Formula, Symmetry, Theory, Result
AlB2-type ThAl2, -, LDA, cell volume (3 atoms) 67.05 Å³; volume per atom 22.35 Å³
rhombohedral BaCN2, No. 166, HSE06, "cell volume (hexagonal axes, Z = 3) 245.0 Å³; volume per atom 20.41 Å³"
tetragonal indium gallium antimonide In3GaSb4, No. 121, PBEsol, cell volume 1057 Å³; number of atoms in the cell 32; volume per atom 33.05 Å³
Cs2MgSnTe4, I-42m, r²SCAN+rVV10, cell volume (16 atoms) 618.9 Å³
monoclinic Hf2ZrS2Se4, No. 8, rVV10, cell volume 448.7 Å³; number of formula units Z 2
yellow TlI, -, r²SCAN+rVV10, cell volume (8 atoms) 305.6 Å³; volume per atom 38.20 Å³
trigonal calcium cadmium arsenide CaCd2As2, No. 164, PBE, cell volume (Z = 1) 124.0 Å³; volume per atom 24.81 Å³
orthorhombic Y-Sc-In compound YSc5In6, No. 71, r2SCAN, cell volume (Z = 2) 551.8 Å³
monoclinic Cs6Au2IBr3, No. 5, HSE06, cell volume 1250 Å³; number of formula units Z 2
cubic Pd-Mg-Al compound Pd4Mg3Al, No. 229, r2SCAN, cell volume 242.8 Å³; number of formula units Z 2
monoclinic barium hafnium zirconium phosphide Ba3HfZr2P6, No. 12, HSE06, cell volume (Z = 2) 591.2 Å³
monoclinic Pb2GeS4, No. 14, r²SCAN+rVV10, cell volume (28 atoms) 714.3 Å³
hexagonal BP, No. 194, vdW-DF-C09, cell volume 63.36 Å³; number of formula units Z 2; volume per atom 15.84 Å³
tetragonal sodium aluminum germanide NaAl5Ge, No. 129, PBEsol, cell volume (Z = 2) 254.1 Å³; volume per atom 18.15 Å³
cubic LaGaO3, -, rev-vdW-DF2, cell volume 58.86 Å³; number of formula units Z 1
trigonal aluminum gallium phosphide AlGaP2, No. 156, PBE, cell volume 166.9 Å³; number of formula units Z 2; volume per atom 20.86 Å³
CO2-III, -, rev-vdW-DF2, cell volume 178.2 Å³; number of atoms in the cell 12
trigonal Hg-Pt-Cu compound Hg2PtCu3, No. 164, HSEsol+SOC, cell volume (Z = 1) 87.82 Å³
tetragonal copper zirconium telluride Cu4ZrTe4, No. 121, r2SCAN, cell volume 447.3 Å³; number of formula units Z 2
CsTaF6, P63/mmc, HSE06, cell volume (Z = 2) 482.1 Å³
AuGaSe2, C2, r²SCAN+rVV10, cell volume 404.8 Å³; number of formula units Z 4; volume per atom 25.30 Å³
monoclinic As4O5Cl2, No. 14, r²SCAN+rVV10, cell volume (22 atoms) 401.5 Å³; volume per atom 18.25 Å³
Ca5Rh, Pnma, r²SCAN+rVV10, cell volume (24 atoms) 811.9 Å³
K3NaTe2O6, P-3, PBEsol, cell volume 217.1 Å³; number of atoms in the cell 12; volume per atom 18.09 Å³
monoclinic LiB3O5, No. 4, PBE, cell volume 134.5 Å³; number of formula units Z 2
orthorhombic tantalum palladium selenide TaPd2Se4, No. 58, r²SCAN+rVV10, cell volume 1202 Å³; number of atoms in the cell 56; volume per atom 21.47 Å³
wurtzite MgO, No. 186, RPBE, cell volume 51.23 Å³; number of formula units Z 2
hexagonal tantalum carbide Ta5C6, No. 193, SevenNet-0 (machine-learned potential), cell volume 265.2 Å³; number of atoms in the cell 22
tetragonal lithium rhodium silicide Li2RhSi2, No. 139, r2SCAN, cell volume (10 atoms) 135.5 Å³; volume per atom 13.55 Å³
rhombohedral RbPO3, No. 160, r2SCAN, "cell volume (hexagonal axes, Z = 3) 276.9 Å³"
marcasite-type CoSb2, -, MACE-MPA-0 (machine-learned potential), cell volume (Z = 2) 124.3 Å³
trigonal HfP2O6F2, No. 164, HSE06+D3, cell volume (Z = 1) 152.8 Å³